At the hybrid DFT (HSE06) level, Mg3Mo2O11Se (P-1) shows a calculated direct band gap of 4.08 eV and a calculated band gap with SOC of 4.03 eV. At the hybrid DFT (HSE06) level, C18H16CuNa2O16 (P-1) shows a calculated direct band gap of 3.78 eV. At the hybrid DFT (HSE06) level, CsKFe2Cl8 (C2/m) shows a calculated direct band gap of 3.71 eV. At the DFT (r2SCAN) level, Hg2VO7P (Cm) shows a calculated direct band gap of 2.79 eV and a calculated band gap with SOC of 2.26 eV.